Compound, Space group, Case, Functional, Remark, E_form [eV]
AuCZr2, #194, "neutral point defect V_C, 32-atom cell, from the pure elements", OFR2, doubtful: it includes the strain energy of another functional's geometry, 2.55
Cu3Pd13, #38, "neutral point defect V_Cu (next to 1 Cu and 11 Pd), 32-atom cell, Pd-rich", PET-OMAD-S (machine-learned potential), -, 1.38
Fe7Ir, #123, "neutral point defect V_Fe, site 1b at 0 0 0.5, Fe-rich", DFT-r2SCAN, -, 1.77
Pd20Te7, R-3, "neutral Pd vacancy, site 6c at 0 0 0.38, Pd-rich", DFT-r2SCAN, -, 0.21